DFT results

GeBi2S2Te2 (I-4m2, No. 119) by PET-MAD-S 1.6 (machine-learned potential) -> cell volume (14 atoms) 394.8 Å³, volume per atom 28.20 Å³
PbSiGe2 (P3m1, No. 156) by DFT (PBEsol) -> cell volume V (4 atoms) 107.9 Å³
Cr2Br7Cl (Cm, No. 8) by rVV10 -> unit cell volume 545.5 Å³, number of formula units Z 2
Li2LaScTe4 (P2/m, No. 10) by AM05 -> unit cell volume 224.0 Å³, number of formula units Z 1, volume per atom 28.00 Å³